First-principles data

We ran r2SCAN on Be7Cu5 (No. 166) and found that its cell volume V (hexagonal axes) is 332.6 Å³, its number of atoms in the cell is 36 and its volume per atom is 9.240 Å³.
When BiSbF (No. 1) is calculated with r²SCAN+rVV10, the cell volume V (Z = 25) is 1830 Å³.
When ScYSr3As4 (No. 62) is calculated with r2SCAN, the cell volume V (Z = 4) is 1062 Å³.
When Sr-åkermanite (MgSr2Si2O7) is calculated with rVV10, the cell volume V is 339.1 Å³, the number of formula units Z is 2 and the volume per atom is 14.13 Å³.
We ran HSE06 on alpha-MgH2 (P42/mnm) and found that its cell volume V is 60.36 Å³ and its number of formula units Z is 2.
We ran r²SCAN+rVV10 on Mg2TeCl2 (No. 164) and found that its cell volume V is 120.1 Å³, its number of atoms in the cell is 5 and its volume per atom is 24.01 Å³.
When FeCo3 (No. 12) is calculated with PBEsol, the cell volume V (Z = 2) is 84.65 Å³.
We ran r2SCAN on Ti3Ru4Al (R-3m) and found that its cell volume V (hexagonal axes) is 338.8 Å³ and its number of atoms in the cell is 24.
We ran r²SCAN+U on VNb2O5 (No. 9) and found that its cell volume V (32 atoms) is 363.2 Å³.
We ran HSE12 on ZnHg2MgTe4 (No. 25) and found that its cell volume V is 264.7 Å³ and its number of formula units Z is 1.
We ran PET-OMat-S (machine-learned potential) on MoMnN (F222) and found that its cell volume V is 262.1 Å³ and its number of atoms in the cell is 24.
We ran r2SCAN on NiMgP (No. 194) and found that its cell volume V (Z = 2) is 89.10 Å³.